{"formula": "SrEuAu2P2", "sg": "P-3m1, #164", "xc": "DFT (r2SCAN)", "E_above_hull [meV/atom]": 2, "cohesion energy [eV atom⁻¹]": 3.99, "density of states at the Fermi level [per eV per atom]": 0.13, "bare Sommerfeld coefficient [mJ/(mol K²)]": 1.92, "ρ [g cm⁻³]": 8.52, "SOC-corrected formation energy [eV atom⁻¹]": -1.071}
{"formula": "Hf4CoNiP2", "sg": "Pm, #6", "xc": "DFT (r2SCAN)", "E_above_hull [meV/atom]": 8, "cohesion energy [eV atom⁻¹]": 6.18, "density of states at the Fermi level [per eV per atom]": 0.52, "bare Sommerfeld coefficient [mJ/(mol K²)]": 9.84, "ρ [g cm⁻³]": 11.53, "SOC-corrected formation energy [eV atom⁻¹]": -0.987}
{"formula": "Y2Pd5Cu", "sg": "Pbam, #55", "xc": "DFT (r2SCAN)", "E_above_hull [meV/atom]": 0.0, "cohesion energy [eV atom⁻¹]": 4.89, "density of states at the Fermi level [per eV per atom]": 0.17, "bare Sommerfeld coefficient [mJ/(mol K²)]": 3.28, "ρ [g cm⁻³]": 9.53}
{"formula": "Ta2NbTe4Se2", "sg": "P3m1, #156", "xc": "r²SCAN+rVV10", "E_above_hull [meV/atom]": 63, "cohesion energy [eV atom⁻¹]": 4.89, "density of states at the Fermi level [per eV per atom]": 0.45, "bare Sommerfeld coefficient [mJ/(mol K²)]": 9.63, "ρ [g cm⁻³]": 7.79}
{"formula": "ordered SnSe0.8S0.2", "sg": "C2/m, #12", "xc": "r²SCAN+rVV10", "E_above_hull [meV/atom]": 54, "cohesion energy [eV atom⁻¹]": 3.55, "density of states at the Fermi level [per eV per atom]": 0.007, "bare Sommerfeld coefficient [mJ/(mol K²)]": 0.034, "ρ [g cm⁻³]": 5.95, "SOC-corrected formation energy [eV atom⁻¹]": -0.422}
{"formula": "Fe3Co2Ga3", "sg": "R3m, #160", "xc": "DFT (r2SCAN)", "E_above_hull [meV/atom]": 120, "cohesion energy [eV atom⁻¹]": 4.06, "density of states at the Fermi level [per eV per atom]": 0.52, "bare Sommerfeld coefficient [mJ/(mol K²)]": 9.84, "ρ [g cm⁻³]": 8.48}
{"formula": "Sc3ZrRu2", "sg": "P4/mmm, #123", "xc": "DFT (r2SCAN)", "E_above_hull [meV/atom]": 96, "cohesion energy [eV atom⁻¹]": 5.47, "density of states at the Fermi level [per eV per atom]": 0.80, "bare Sommerfeld coefficient [mJ/(mol K²)]": 11.40, "ρ [g cm⁻³]": 6.27}
{"formula": "La4Pd3Zn", "sg": "Pmm2, #25", "xc": "DFT (r2SCAN)", "E_above_hull [meV/atom]": 15, "cohesion energy [eV atom⁻¹]": 4.39, "density of states at the Fermi level [per eV per atom]": 0.78, "bare Sommerfeld coefficient [mJ/(mol K²)]": 14.64, "ρ [g cm⁻³]": 7.46}
{"formula": "AgCdCr4Se8", "sg": "F-43m, #216", "xc": "DFT (r2SCAN)", "E_above_hull [meV/atom]": 4, "cohesion energy [eV atom⁻¹]": 3.46, "density of states at the Fermi level [per eV per atom]": 0.35, "bare Sommerfeld coefficient [mJ/(mol K²)]": 11.6, "ρ [g cm⁻³]": 5.67}
{"formula": "LaPdPtGe2", "sg": "P4/nmm, #129", "xc": "DFT (r2SCAN)", "E_above_hull [meV/atom]": 0.0, "cohesion energy [eV atom⁻¹]": 5.29, "density of states at the Fermi level [per eV per atom]": 0.50, "bare Sommerfeld coefficient [mJ/(mol K²)]": 5.90, "ρ [g cm⁻³]": 9.99, "SOC-corrected formation energy [eV atom⁻¹]": -0.986}
{"formula": "CaMnCoC2", "sg": "I-4m2, #119", "xc": "DFT (r2SCAN)", "E_above_hull [meV/atom]": 160, "cohesion energy [eV atom⁻¹]": 5.11, "density of states at the Fermi level [per eV per atom]": 0.51, "bare Sommerfeld coefficient [mJ/(mol K²)]": 6.05, "ρ [g cm⁻³]": 4.94}
{"formula": "Cu2Te2Se5", "sg": "C2/m, #12", "xc": "r²SCAN+rVV10", "E_above_hull [meV/atom]": 99, "cohesion energy [eV atom⁻¹]": 2.98, "density of states at the Fermi level [per eV per atom]": 0.19, "bare Sommerfeld coefficient [mJ/(mol K²)]": 3.96, "ρ [g cm⁻³]": 5.68, "SOC-corrected formation energy [eV atom⁻¹]": -0.003}